Simulation summary

With DFT (PBE), we obtain for MgAs2O6 (space group P4_2/mnm, tetragonal) a volume of the unit cell of 182.9 Å³ and a number of atoms in the cell of 18. With PET-MAD-S 1.6 (machine-learned potential), we obtain for the Ti-Mo-Pt-Al compound Ti3Mo3PtAl (space group R3, rhombohedral) a volume of the unit cell (hexagonal axes) of 372.0 Å³ and a number of atoms in the cell of 24. With optB86b-vdW, we obtain for tetragonal cuprous iodide a volume of the unit cell of 104.8 Å³ and a number of atoms in the cell of 4. With DFT (r2SCAN), we obtain for tricalcium orthophosphate (space group P2_1/c, monoclinic) a volume of the unit cell of 378.8 Å³ and a number of formula units Z of 2. Calculations on Zn2GaAl (space group R3m) with r2SCAN+rVV10 yield a volume of the unit cell (hexagonal axes, 12 atoms) of 183.8 Å³. With hybrid DFT (HSE06), we obtain for In2GaAsSb2 (space group I-4m2, tetragonal) a volume of the unit cell of 369.3 Å³, a number of atoms in the cell of 12 and a volume per atom of 30.78 Å³. With MS2, we obtain for Ca3AsFBr2 (space group P4/mmm, tetragonal) a volume of the unit cell (Z = 1) of 193.4 Å³. Calculations on cesium potassium thallium hydride (CsK2Tl2H5) (space group C2/m, monoclinic) with DFT (r2SCAN) yield a volume of the unit cell of 459.6 Å³ and a number of formula units Z of 2.